First-principles data

tetragonal Ta2FeRu5B2 (#127) by r²SCAN => N(EF) 0.33 per eV per atom
monoclinic ScZrCu (#12) by r²SCAN => N(EF) 0.78 per eV per atom
tetragonal YMg6Ti (#123) by r²SCAN => N(EF) 0.29 per eV per atom
trigonal TaNbCTe2 (#156) by r²SCAN+rVV10 => N(EF) 0.18 per eV per atom
tetragonal Pt9ZnSn2 (#123) by r²SCAN => N(EF) 0.58 per eV per atom
monoclinic Ni4PtAl (#12) by r²SCAN => N(EF) 0.90 per eV per atom
orthorhombic BaRhAl2 (#62) by r²SCAN => N(EF) 0.65 per eV per atom
orthorhombic ErRuGe (#62) by r²SCAN => N(EF) 0.75 per eV per atom